DFT results

Task: estimate the DFT (r2SCAN) result for AgHg(CO$_3$)F (space group P-6).
Answer: magnetic moment per atom 0.00 μB/atom

Task: estimate the DFT (r2SCAN) result for gallium (Ga) (space group R-3m).
Answer: magnetic moment per atom 0.00 μB/atom

Q: What does DFT (PBE) give for the PdNi (11-20) surface (space group R-3m) (4.0 Å thick layer)?
A: The magnetic moment per atom is 0.59 μB/atom.

Q: What does DFT (r2SCAN) give for LiYZnBi$_2$ (space group P6$_3$/mmc)?
A: The magnetic moment per atom is 0.00 μB/atom.

Q: What does DFT (r2SCAN) give for LuZrCo$_4$B$_4$ (space group P4/mmm)?
A: The magnetic moment per atom is 0.00 μB/atom.

Q: What does DFT (r2SCAN) give for LuIrB$_4$ (space group Cmmm)?
A: The magnetic moment per atom is 0.00 μB/atom.

Task: estimate the DFT (r2SCAN) result for NaMn$_4$O$_8$ (space group F-43m).
Answer: magnetic moment per atom 0.85 μB/atom

Q: What does DFT (PBE) give for La$_4$Cu$_2$S$_3$ (space group P-3m1)?
A: The magnetic moment per atom is 0.00 μB/atom.

Task: estimate the DFT (PBE) result for Li3Hg (space group P63/mmc).
Answer: magnetic moment per atom 0.00 μB/atom

Task: estimate the DFT (PBE) result for K$_3$I$_2$ (space group P-3m1).
Answer: magnetic moment per atom 0.00 μB/atom

Q: What does r²SCAN+rVV10 give for K$_2$UGeO$_6$ (space group P4$_2$/m)?
A: The magnetic moment per atom is 0.00 μB/atom.

Q: What does DFT (PBE) give for CdI2-type ytterbium(II) iodide?
A: The magnetic moment per atom is 0.00 μB/atom.

Task: estimate the r²SCANh result for cadmium germanium phosphide chalcopyrite.
Answer: magnetic moment per atom 0.00 μB/atom

Task: estimate the rSCAN result for AgRh (space group P4/mmm).
Answer: magnetic moment per atom 0.44 μB/atom

Task: estimate the DFT (r2SCAN) result for TiMnSn (space group Cmmm).
Answer: magnetic moment per atom 0.82 μB/atom

Task: estimate the DFT (r2SCAN) result for Cs$_2$Cr$_3$TiO$_{12}$ (space group R32).
Answer: magnetic moment per atom 0.00 μB/atom

Task: estimate the DFT (r2SCAN) result for VCoB$_2$ (space group Pnma).
Answer: magnetic moment per atom 0.00 μB/atom

Task: estimate the hybrid DFT (HSE06) result for Li2 S3 U1 (space group C2/m) (remark: the magnetic order is undecided).
Answer: magnetic moment per atom 0.33 μB/atom

Q: What does DFT (r2SCAN) give for RhBi2 (space group Pa-3)?
A: The magnetic moment per atom is 0.00 μB/atom.

Q: What does DFT (PBEsol) give for Pd$_4$In$_3$Ga (space group Im-3m)?
A: The magnetic moment per atom is 0.00 μB/atom.

Task: estimate the r²SCAN+rVV10 result for Ba$_5$SiO$_4$Cl$_6$ (space group C2/c).
Answer: magnetic moment per atom 0.00 μB/atom

Q: What does DFT (r2SCAN) give for CuMnO3 (space group Cmc21)?
A: The magnetic moment per atom is 0.00 μB/atom.

Q: What does DFT (PBE) give for RbICl4 (space group I4/mcm)?
A: The magnetic moment per atom is 0.00 μB/atom.

Task: estimate the HSEsol result for KCu$_2$P (space group P4/nmm).
Answer: magnetic moment per atom 0.00 μB/atom

Q: What does r²SCAN+rVV10 give for CrVO4-type TiPO4 (space group Cmcm)?
A: The magnetic moment per atom is 0.00 μB/atom.

Task: estimate the HSE06+D3 result for NO$_2$Br (space group Pnma).
Answer: magnetic moment per atom 0.00 μB/atom

Task: estimate the DFT (r2SCAN) result for CaPdPb (space group P-62m).
Answer: magnetic moment per atom 0.00 μB/atom

Task: estimate the r²SCAN+rVV10 result for CsMgSb (space group P6$_3$/mmc).
Answer: magnetic moment per atom 0.00 μB/atom

Q: What does DFT (r2SCAN) give for ScBeB (space group P63/mmc)?
A: The magnetic moment per atom is 0.00 μB/atom.

Task: estimate the r²SCAN+rVV10 result for Ca$_2$ThSn$_2$As$_4$ (space group P-3m1).
Answer: magnetic moment per atom 0.00 μB/atom

Task: estimate the hybrid DFT (HSE06) result for CdSbAsO$_6$ (space group P312).
Answer: magnetic moment per atom 0.00 μB/atom

Q: What does r²SCAN+rVV10 give for Hg$_3$Cl$_2$ (space group I4/mmm)?
A: The magnetic moment per atom is 0.00 μB/atom.